La4Sb3 [I-43d]
functional: GGA-PBEsol
volume of the conventional unit cell (28 atoms): 875.6 Å³

Li2La2Pr4Ga [I4/mmm]
functional: GGA-PBEsol
unit cell volume (Z = 2): 522.7 Å³

C₂₀H₂₆Cl₄F₂N₈P₄ [P1̄]
functional: r2SCAN+rVV10
conventional cell volume: 659.2 Å³
number of atoms in the cell: 64

In2H2I3Br [Fmm2]
functional: MS1
volume of the unit cell (Z = 4): 1098 Å³